rVV10 predicts that Sb3AsS2Se4 (Cm) has a unit-cell volume (20 atoms) of 525.4 Å³.
MACE-MPA-0 (machine-learned potential) predicts that Mo2Cr3Fe (R-3m) has a conventional cell volume (hexagonal axes, 18 atoms) of 233.7 Å³ and a volume per atom of 12.98 Å³.
DFT-HSE06 predicts that silver orthothiophosphate (Pmn21) has a volume of the unit cell of 351.9 Å³ and a number of atoms in the cell of 16.
DFT-r2SCAN gives Hf2Sb2H (C2/m) a unit cell volume of 378.0 Å³, a number of formula units Z of 4 and a volume per atom of 18.90 Å³.
DFT-r2SCAN gives NaFe2PN4 (Pmn21) a cell volume of 179.2 Å³ and a number of atoms in the cell of 16.
DFT-r2SCAN predicts that BaAg2S2 (P-3m1) has a unit cell volume of 120.6 Å³ and a number of atoms in the cell of 5.
DFT-r2SCAN gives ScZnGa (P-6m2) a volume of the conventional unit cell (Z = 1) of 51.78 Å³.
DFT-r2SCAN predicts that orthorhombic lutetium nickelate has a cell volume V (20 atoms) of 204.0 Å³.
r²SCAN+rVV10 predicts that Sr6As3O (Cmc21) has a cell volume (40 atoms) of 1303 Å³ and a volume per atom of 32.58 Å³.
r²SCAN+SOC gives CaTlSbBr3Cl3 (P1) a unit cell volume (9 atoms) of 311.8 Å³ and a volume per atom of 34.65 Å³.
r²SCAN+rVV10 gives Mg2BC2N2(CN) (P3m1) a cell volume (Z = 1) of 127.1 Å³ and a volume per atom of 14.12 Å³.
PET-OMat-S (machine-learned potential) gives Al3GaN4 (Pm-3m) a conventional cell volume of 70.06 Å³, a number of atoms in the cell of 8 and a volume per atom of 8.758 Å³.
DFT-r2SCAN predicts that Li2AgPSe3S (Cm) has a unit cell volume of 357.4 Å³ and a number of formula units Z of 2.
MS2 gives Sc2TiPd (P4/mmm) a unit cell volume of 76.58 Å³ and a number of formula units Z of 1.
DFT-PBEsol gives YAuO (P4/nmm) a volume of the unit cell of 103.8 Å³ and a number of formula units Z of 2.
r²SCAN+U predicts that Cs7Fe2F11 (Cmmm) has a unit-cell volume of 881.6 Å³ and a number of atoms in the cell of 40.
DFT (LDA) predicts that PdAgCu (P3m1) has a unit cell volume of 41.39 Å³ and a number of formula units Z of 1.
DFT-PBEsol predicts that CaMgTe2 (R-3m) has a conventional cell volume (hexagonal axes) of 341.4 Å³ and a number of atoms in the cell of 12.
PET-OMat-S (machine-learned potential) gives RbCrTe2 (C2/c) a cell volume V of 611.1 Å³, a number of atoms in the cell of 16 and a volume per atom of 38.19 Å³.
DFT-PBEsol predicts that CsRbCd2P2 (C2/m) has a volume of the conventional unit cell (12 atoms) of 365.6 Å³.
DFT-PBEsol predicts that Na2MgCl4 (Cmmm) has a unit cell volume of 336.9 Å³ and a number of atoms in the cell of 14.
DFT-PBEsol predicts that Zr4NiGa (I422) has a unit cell volume (Z = 2) of 223.9 Å³.
EAM (force field) gives Ti3Pb (P63/mmc) a volume of the unit cell (8 atoms) of 177.1 Å³.
SCAN gives 3C-carborundum a unit cell volume (8 atoms) of 82.81 Å³.